Calculated properties

cubic ZnS(100) covered by hexagonal Be(0001), lattice match 2 by r²SCAN+rVV10 (remark: this method failed a lab check: work of separation) -> interfacial work of separation 1.08 J/m^2
orthorhombic InGaN$_{2}$(100) [wurtzite (11-20)] covered by cubic Ir$_{2}$P(110) by r²SCAN+rVV10 (remark: this method failed a lab check: work of separation) -> interfacial work of separation 2.00 J/m^2